Computed values

monoclinic Cu3Y2TlO6 (#12) | r²SCAN+U | total magnetic moment: 0.00 μB per formula unit
Zn2I3F (Cmc21) | HSE06 | total magnetic moment: 0.00 μB per formula unit
Zr2TaFe6 (P-3m1) | r2SCAN | magnetic moment: 11.09 μB per formula unit
EuC6 (P63/mmc) | PBEsol (remark: other calculations of this phase find no net moment) | total magnetic moment per formula unit: 6.95 μB
monoclinic MgCaBa4Si8B4O28 (#8) | PBE0 | total magnetic moment: 0.00 μB/formula unit
tetragonal SnCu2Mn (#139) | BLYP (remark: not the ground state) | total spin moment: 0.00 μB per formula unit
tetragonal Mo2SrP2 (#139) | PBE | magnetic moment: 0.00 μB per formula unit
orthorhombic Mg2GeSiN4 (#31) | r²SCAN+rVV10 | total spin moment per formula unit: 0.00 μB
Ba3GeO (Pm-3m) | r²SCAN+rVV10 | magnetic moment: 0.00 μB/formula unit
trigonal LaCa7N3 (#156) | rev-vdW-DF2 | magnetic moment: 0.00 μB per formula unit
orthorhombic Ru3MnTa4 (#47) | r2SCAN | total magnetic moment per formula unit: 0.00 μB
tetragonal Pt5Fe (#123) | PBEsol | magnetic moment: 3.33 μB/formula unit
monoclinic CoZr4Se8 (#12) | HISS (remark: another spin order may be lower) | net magnetic moment: 2.18 μB/formula unit
FeNiB (Fmmm) | PBEsol | total magnetization per formula unit: 1.79 μB
cubic VCaO3 | PBEsol (remark: doubtful) | net magnetic moment: 0.27 μB per formula unit
tetragonal PbEuSr2O (#123) | r²SCAN+rVV10 | net moment per formula unit: 0.00 μB